{"compound": "WPt₃ intermetallic", "space_group": "Pm3̄m", "method": "SCAN", "cell volume (Z = 1) [Å³]": 59.52}
{"compound": "WB₂Se₃S", "space_group": "Cm", "method": "rev-vdW-DF2", "volume of the unit cell (Z = 6) [Å³]": 753.1}
{"compound": "Rb₂TlPo₆", "space_group": "P4/mmm", "method": "r2SCAN+rVV10", "unit cell volume (9 atoms) [Å³]": 382.3}
{"compound": "Sb₂GaP₂As", "space_group": "P3m1", "method": "WC", "conventional cell volume [Å³]": 164.8, "number of formula units Z": 1}
{"compound": "Na₂(ClO₄)Cl", "space_group": "P4/nmm", "method": "r2SCAN", "cell volume (Z = 2) [Å³]": 256.6, "volume per atom [Å³]": 16.04}
{"compound": "NiGeSe", "space_group": "Pca21", "method": "r2SCAN", "conventional cell volume [Å³]": 195.0, "number of formula units Z": 4, "volume per atom [Å³]": 16.25}
{"compound": "IrCu₃ intermetallic", "space_group": "P6₃/mmc", "method": "r2SCAN", "unit cell volume (Z = 2) [Å³]": 98.01, "volume per atom [Å³]": 12.25}
{"compound": "InBiSb₂O₈", "space_group": "I4̄", "method": "PBEsol", "unit-cell volume [Å³]": 301.8, "number of formula units Z": 2}
{"compound": "monoclinic Ag₃VO₄", "method": "vdW-DF3-opt2", "cell volume [Å³]": 460.8, "number of atoms in the cell": 32, "volume per atom [Å³]": 14.40}
{"compound": "K₃Cu₃Se₂S", "space_group": "Pmmn", "method": "r2SCAN+rVV10", "unit cell volume (Z = 2) [Å³]": 437.0}
{"compound": "potassium strontium ruthenium arsenide (KSrRu₃As₃)", "space_group": "P4/nmm", "method": "r2SCAN+rVV10", "volume of the conventional unit cell [Å³]": 331.7, "number of formula units Z": 2}
{"compound": "tin antimonide (SnSb)", "space_group": "P6/mmm", "method": "LDA", "unit cell volume (2 atoms) [Å³]": 53.79}
{"compound": "Ge₂Ga₂Te₅", "space_group": "P3̄m1", "method": "LDA", "unit cell volume [Å³]": 226.3, "number of formula units Z": 1, "volume per atom [Å³]": 25.14}
{"compound": "Ga3AlSbAs3", "space_group": "Pm", "method": "r2SCAN+rVV10", "cell volume V [Å³]": 192.0, "number of formula units Z": 1}
{"compound": "MnGaAl intermetallic", "space_group": "Amm2", "method": "PBEsol", "volume of the conventional unit cell (12 atoms) [Å³]": 184.8, "volume per atom [Å³]": 15.40}
{"compound": "Hf3Ta3GeSi2", "space_group": "P-62m", "method": "PBEsol", "conventional cell volume [Å³]": 156.7, "number of atoms in the cell": 9}